DFT results

| formula | space group | functional | result |
|---|---|---|---|
| Cs₃RbOs₂O₈ | P3̄m1 | DFT-r2SCAN | volume of the conventional unit cell 313.2 Å³; number of atoms in the cell 14 |
| In₂GaP₃ | P3m1 | DFT-PBEsol | volume of the conventional unit cell 141.6 Å³; number of formula units Z 1 |
| TaMo₂N₃ | P6̄2m | DFT-r2SCAN | volume of the conventional unit cell (Z = 1) 61.94 Å³ |
| SbBO₃ | P1̄ | PET-OMat-S+D3(BJ) (machine-learned potential) | volume of the conventional unit cell 137.0 Å³; number of formula units Z 2; volume per atom 13.70 Å³ |
| tribasic lead sulfate (Pb₄O₂(SO₄)(OH)₂) | - | r2SCAN+rVV10 | volume of the conventional unit cell (30 atoms) 455.1 Å³; volume per atom 15.17 Å³ |
| InB2P2Sb | P3m1 | DFT-r2SCAN | volume of the conventional unit cell 109.8 Å³; number of formula units Z 1; volume per atom 18.30 Å³ |
| Ti₂Ta₂Si₃Ge | Pmm2 | DFT-r2SCAN | volume of the conventional unit cell (8 atoms) 122.8 Å³ |
| HfAuAl | F4̄3m | r2SCANh | volume of the conventional unit cell 243.2 Å³; number of atoms in the cell 12 |